Computed values

Compound & Symmetry & System & Functional & Remark & Result & experiment \\
\hline
CuKS$_{3}$Zr & Cmcm, orthorhombic & - & HSE06 with spin–orbit coupling & - & S$_{a}$ (undoped, 900 K) -109 μV K⁻¹; intrinsic Seebeck coefficient along the c axis at 900 K 826 μV K⁻¹ & - \\
AlBa$_{2}$H$_{7}$ & C2/c, monoclinic & - & DFT (r2SCAN) & - & position of the strongest infrared absorption band 746 cm^-1; integrated IR intensity (strongest peak) 4630 km/mol; ΣI_IR 19468 km/mol; highest polar LO phonon frequency 1552 cm^-1 & - \\
Ni$_{3}$Si contact to c-BN(110) & - & - & r2SCAN with HSE06 band edges & this method failed its lab check & electron Schottky barrier 2.99 eV; hole Schottky barrier 2.79 eV & - \\
Ag$_{6}$P$_{2}$STe$_{7}$ & Pm, monoclinic & - & DFT (r2SCAN) & - & density 5.806 g/cm^3; mean nearest-neighbour distance 2.509 Å; unit cell dimension a 7.137 Å; cell parameter along the b axis 8.637 Å; cell parameter along the c axis 7.585 Å; interaxial angle β in the conventional cell 90.14 ° & - \\
K3SiS3 & C2/m & - & r2SCAN+rVV10 shifted to the HSE06 gap & - & n (λ = 589 nm, E at 48° to c) 1.95; refractive index at 589 nm for light polarized at 21° to a 2.00; n$_{b}$(589 nm) 2.01 & - \\
frankdicksonite (BaF$_{2}$) & - & - & HSE06+D3 & - & bulk modulus B 62 GPa & bulk modulus 57 GPa (cubic, 293 K, polycrystal average from single-crystal data) \\
PuRbTe$_{3}$Zn & Cmcm, orthorhombic & - & r2SCAN+rVV10 & - & volume magnetization μ$_{0M}$ 0.28 T & - \\
Li$_{2}$Mn(SO$_{4}$)$_{2}$·2H$_{2}$O & P2$_{1}$/c, monoclinic & - & r2SCAN+U+rVV10 & - & shortest H–O bond length 0.98 Å; shortest S–O bond length 1.47 Å; shortest Li–O bond length 1.99 Å; shortest Mn–O bond length 2.16 Å & - \\
La$_{3}$O$_{7}$Tc & Cmcm, orthorhombic & - & DFT (r2SCAN) & - & V$_{zz}$ at the Tc nucleus -8.55 ×10²¹ V/m²; EFG asymmetry (Tc) 0.11; magnitude of the Tc quadrupole coupling constant 26.7 MHz; highest Tc NQR frequency 4.44 MHz & - \\
BiO$_{6}$VZn$_{2}$ & P$\bar{1}$, triclinic & Bi vacancy, under the most favorable growth conditions for the defect & r2SCAN with HSE06 band edges & - & defect formation energy E^f for a mid-gap Fermi level 3.31 eV & - \\
SrLaAu2 & P4/mmm & - & DFT (r2SCAN) & - & 5d-projected electron count per La site in the occupied bands 2.4; centroid of the occupied La 5d PDOS (E$_{F}$ = 0) -2.51 eV; 4f-projected electron count per La site in the occupied bands 0.2; centroid of the occupied La 4f PDOS (E$_{F}$ = 0) -2.42 eV; 5d-projected electron count per Au site in the occupied bands 9.7; centroid of the occupied Au 5d PDOS (E$_{F}$ = 0) -4.78 eV & - \\
AlCuTe$_{4}$Zn$_{2}$ & Fmm2, orthorhombic & - & hybrid DFT (HSE06) & - & unit cell dimension a 8.648 Å; cell parameter along the b axis 8.652 Å; cell parameter along the c axis 12.16 Å; density 5.343 g/cm^3; mean nearest-neighbour distance 2.628 Å & - \\